Computed values

formula	space group	system	method	magnetic-ion share of the DMFT DOS at the gap edge where that share is smaller (0 if gapless or if a wide band sets the gap) [%]
cubic Ni₆SiO₈	Fm3̄m	double counting: following, kelvin: 600	PBEsol+DMFT at 600 K	0.0